DFT results

At the PET-OMAD-S (machine-learned potential) level, trigonal GeSi₇ (P3m1, No. 156) shows a unit-cell volume of 162.5 Å³ and a number of formula units Z of 1.